Simulation summary

| formula | space group | functional | result |
|---|---|---|---|
| TaW | Cmmm | CHGNet 0.3.0 (machine-learned potential) | cell volume (4 atoms) 68.25 Å³ |
| Ag$_{3}$PS$_{4}$ | I$\bar{4}$2m | SevenNet-0 (machine-learned potential) | unit cell volume 356.4 Å³; number of formula units Z 2; volume per atom 22.28 Å³ |
| Mg$_{3}$HfZr$_{2}$Ni$_{3}$ | Amm2 | PBEsol | unit-cell volume 301.4 Å³; number of atoms in the cell 18; volume per atom 16.75 Å³ |
| Bi$_{2}$Nb$_{4}$O$_{13}$ | C2 | r2SCAN+rVV10 | cell volume (38 atoms) 521.0 Å³; volume per atom 13.71 Å³ |
| Sc8AlBN10 | R-3m | PBE | cell volume (hexagonal axes) 638.3 Å³; number of atoms in the cell 60 |
| Si5H8Cl4 | I-4 | r2SCAN+D4 | volume of the unit cell (Z = 2) 581.1 Å³; volume per atom 17.09 Å³ |
| Ca2MnVO6 | P21/c | r2SCAN | cell volume 208.2 Å³; number of atoms in the cell 20 |
| Sc$_{2}$AlP | Cmcm | HISS | cell volume V 316.3 Å³; number of formula units Z 4; volume per atom 19.77 Å³ |